Formula  Space group  Functional  Remark  Result
orthorhombic Ba$_{4}$AsCl$_{5}$  Immm  DFT (PBEsol)  -  atomic volume 35 Å3/atom
orthorhombic Y$_{3}$RhIr$_{2}$Zn$_{2}$In  Amm2  r2SCAN meta-GGA  metallic, and in good metals electrons carry most of the heat  K/G 3.16; longitudinal sound velocity v$_{L}$ 4.19 km/s; shear-wave speed c$_{s}$ 1.97 km/s; average sound velocity 2.22 km/s; θ$_{D}$ 245 K; minimum phonon thermal conductivity 0.62 W/(m K)